Within PBEsol+DMFT, monoclinic N$_5$Ta$_3$V [Cm] is found to have an electronic heat capacity coefficient γ of 12.492 mJ/(mol K²).
hexagonal Al$_5$PdY$_3$ [P$\bar{6}$2m] was studied in r²SCAN, where its energy above hull equals 0.0 meV/atom, its cohesive energy equals 4.53 eV/atom, its states at Fermi level equals 0.29 per eV per atom, its unenhanced Sommerfeld coefficient equals 6.12 mJ/(mol K²) and its density equals 4.55 g/cm³.
hexagonal Pd$_6$SiSn$_2$ [P$\bar{6}$2m] was studied in r²SCAN, where its energy above hull equals 0.0 meV/atom, its cohesive energy equals 4.59 eV/atom, its states at Fermi level equals 0.20 per eV per atom, its unenhanced Sommerfeld coefficient equals 4.23 mJ/(mol K²), its density equals 10.37 g/cm³ and its formation energy with spin-orbit coupling equals -0.611 eV/atom.
Within r²SCAN, hexagonal Ag$_6$Al$_9$La$_2$ [P6/mmm] is found to have an energy above hull of 101 meV/atom, a cohesive energy of 3.58 eV/atom, a states at Fermi level of 0.30 per eV per atom, an unenhanced Sommerfeld coefficient of 12.1 mJ/(mol K²) and a density of 5.51 g/cm³.
Within r²SCAN, spinel MgS$_4$Y$_2$ [Fd$\bar{3}$m] is found to have a vibrational entropy (50 K) of 16.1 J/(mol K), a vibrational entropy (100 K) of 58.1 J/(mol K), a vibrational entropy (200 K) of 140.7 J/(mol K), a vibrational entropy (298 K) of 201.6 J/(mol K), a vibrational entropy (600 K) of 317.1 J/(mol K) and a vibrational entropy (1000 K) of 405.3 J/(mol K).
Within r²SCAN, tetragonal ThZn$_4$ [I4/mmm] is found to have an energy above hull of 0.0 meV/atom, a cohesive energy of 2.70 eV/atom, a states at Fermi level of 0.43 per eV per atom, an unenhanced Sommerfeld coefficient of 5.00 mJ/(mol K²), a density of 8.87 g/cm³ and a formation energy with spin-orbit coupling of -0.339 eV/atom.
rhombohedral Fe$_2$O$_{12}$Se$_3$ [R$\bar{3}$] was studied in r2SCAN+U, where its vibrational entropy (50 K) equals 29 J/(mol K), its vibrational entropy (100 K) equals 94 J/(mol K), its vibrational entropy (200 K) equals 226 J/(mol K), its vibrational entropy (298 K) equals 337 J/(mol K), its vibrational entropy (600 K) equals 581 J/(mol K) and its vibrational entropy (1000 K) equals 784 J/(mol K).
orthorhombic B$_4$Fe$_4$La$_2$Rh [Fmmm] was studied in PBEsol+DMFT, where its electronic heat capacity coefficient γ equals 61.07 mJ/(mol K²).
orthorhombic perovskite FeO$_3$Sm was studied in r2SCAN+U, where its isochoric heat capacity (50 K) equals 15.0 J/(mol K), its isochoric heat capacity (100 K) equals 40.5 J/(mol K), its isochoric heat capacity (200 K) equals 80.5 J/(mol K), its isochoric heat capacity (298 K) equals 100.0 J/(mol K), its isochoric heat capacity (600 K) equals 117.5 J/(mol K) and its isochoric heat capacity (1000 K) equals 122.0 J/(mol K).
AuSb [Cm] was studied in r²SCAN, where its energy above hull equals 39 meV/atom, its cohesive energy equals 2.99 eV/atom, its states at Fermi level equals 0.34 per eV per atom, its unenhanced Sommerfeld coefficient equals 1.60 mJ/(mol K²), its density equals 11.27 g/cm³ and its formation energy with spin-orbit coupling equals -0.007 eV/atom.
rhombohedral CCrNNb [R3m] was studied in PBEsol+DMFT, where its electronic heat capacity coefficient γ equals 28.128 mJ/(mol K²).
cubic AgCr$_4$MnS$_8$ [F$\bar{4}$3m] was studied in r²SCAN, where its vibrational entropy (50 K) equals 27 J/(mol K), its vibrational entropy (100 K) equals 99 J/(mol K), its vibrational entropy (200 K) equals 252 J/(mol K), its vibrational entropy (298 K) equals 370 J/(mol K), its vibrational entropy (600 K) equals 599 J/(mol K) and its vibrational entropy (1000 K) equals 776 J/(mol K).